Simulation summary

DFT-PBEsol run on hexagonal BaCrS₃ (space group P6₃/mmc) finished: conventional cell volume (10 atoms) = 205.6 Å³
DFT (r2SCAN) run on hexagonal Na₆SbBi (space group P6̄m2) finished: cell volume (Z = 1) = 239.4 Å³
DFT-PBE run on orthorhombic CaAu₂ (space group Imma) finished: cell volume = 276.4 Å³, number of formula units Z = 4
DFT (r2SCAN) run on MgTi4O8 (space group R-3m) finished: unit cell volume (hexagonal axes, 39 atoms) = 438.8 Å³, volume per atom = 11.25 Å³
N12 run on trigonal Zr₃V₃C₂N₄ (space group P3m1) finished: unit cell volume (12 atoms) = 122.2 Å³
DFT (r2SCAN) run on trigonal Fe₂Si (space group P3̄m1) finished: unit cell volume = 63.36 Å³, number of atoms in the cell = 6
optB88-vdW run on cubic BaZrO₃ (space group Pm3̄m) finished: volume of the conventional unit cell (5 atoms) = 75.50 Å³, volume per atom = 15.10 Å³
DFT (r2SCAN) run on tetragonal Ti₂Ag (space group I4/mmm) finished: cell volume V = 102.5 Å³, number of atoms in the cell = 6, volume per atom = 17.08 Å³